First-principles data

Crystal & Space group & System & Theory & Result \\
\hline
InSe & Pnnm & at 600 K & r2SCAN+rVV10 & percentage ratio of third-order to harmonic forces under classical thermal sampling 28; percentage contribution of four-phonon processes to the scattering of heat-carrying phonons 14; percentage contribution of tunneling to thermal conductivity 6 \\
Ga$_{2}$MoO$_{6}$ & P4$_{2}$/mnm, No. 136 & - & strained cells' stresses (r2SCAN) & longitudinal modulus C$_{L}$ as entered in AMSET 358 GPa \\
Sc2SbAsO6 & R3m & - & r2SCAN+D3(BJ) & lowest optical-branch frequency at the BZ center (negative for an imaginary mode) 75.69 cm^-1; ε$_{∞}$ (isotropic average) 4.069; n$_{∞}$ (orientational average) 2.017; Δn (n$_{e}$ − n$_{o}$) -0.118 \\
NbRuCu4 & F-43m & - & GGA-PBEsol & cell volume per atom 12.4 Å^3/atom \\
Hf4Fe3Pd & Pmmm & - & r2SCAN meta-GGA & total magnetic moment per atom 0.24 μB per atom \\
CF$_{5}$NS$_{2}$ & P$\bar{1}$, No. 2 & at 3 GPa & OFR2 & calculated electronic band gap 3.14 eV \\
KNaLaTaO5 & P4/nmm & at 300 K & r2SCAN meta-GGA & heat-carrier mean free path (median) 25 nm; median velocity of the phonons responsible for heat conduction 2.3 km s⁻¹; κ-weighted median phonon relaxation time 9.3 ps \\
Na2SrSnI6 & R3 & neutral Na vacancy (site 1 of 2), 40-atom cell & GGA-PBEsol & total spin moment per cell 0.952 Bohr magnetons; maximum site-projected spin moment 0.052 Bohr magnetons \\